Calculated properties

DFT-HSE06 gives Fr2TlLaCl6 (Fm-3m) a calculated band gap of 4.7 eV. DFT-r2SCAN gives SrRh4As3 (P4/mmm) a volume of 18 Å³ per atom.